Simulation summary

rSCAN predicts that tetragonal BaAu2Al2 (P4/nmm, no. 129) has a reflectance at 589 nm of 65.09 %, an extinction coefficient at 589 nm of 3.801, a RI at 193 nm of 1.129 and an extinction coefficient at 193 nm of 1.744.
LDA gives Al2BiSbO8 (Cmmm) a hole effective mass (harmonic mean over directions) of 1.270 m₀, a polycrystalline shear modulus in the Voigt-Reuss-Hill approximation of 112.8 GPa, a VRH-averaged elastic modulus E of 287.7 GPa, a VRH Poisson's ratio of 0.275 and a longitudinal wave speed cL in a polycrystal of 7.317 km/s.
HSE06 predicts that tetragonal CaLa2Te4 (I-42d, no. 122) has a theoretical bandgap energy of 1.9 eV.
r2SCAN gives tetragonal Li7O2Cl3 (I4/mmm, no. 139) a shortest Li–O bond length of 1.89 Å and a shortest Li–Cl bond length of 2.52 Å.